DFT results

At the HSE06 hybrid DFT level, the O 1s core level of delafossite AlCuO2 (R-3m) shows an EB referred to the valence-band maximum (VBM) of 529.17 eV.